Simulation summary

| Compound | Space group | Case | Functional | Remark | Hole mass (harmonic mean over directions) [m_e] |
|---|---|---|---|---|---|
| SrTa$_{2}$Sb$_{2}$O$_{11}$ | Cm | - | DFT (PBEsol) | doubtful | 7.967 |
| tetragonal CdBeGeS₄ | I-4, tetragonal | - | DFT (LDA) | - | 0.427 |
| BiSO$_{3}$F | P2$_{1}$/m | - | hybrid DFT (HSE06) | doubtful | 1.356 |
| SbTaO4 | Cmc21 | - | r2SCAN+D3(BJ)-ATM | - | 2.351 |
| Pb2HgZn3Te6 | P3m1 | - | DFT (PBEsol) | - | 0.217 |
| Cs2BaGe2Te4 | C2/m | on the lattice of Cs2BaSn2Te4 | DFT (PBEsol) | doubtful | 0.719 |
| RbAg2CuS2 | I4/mmm | - | mBJ | - | 1.008 |
| Sr$_{2}$SiS$_{4}$ | Ama2 | - | DFT (r2SCAN) | - | 1.486 |